Calculations on AuPtSr3 (space group P21/c) with r2SCAN yield a unit-cell volume of 657.4 Å³ and a number of formula units Z of 4.
Calculations on Ruddlesden-Popper SrLa2Al2O7 (space group I4/mmm) with r2SCAN yield a unit-cell volume (Z = 2) of 289.7 Å³.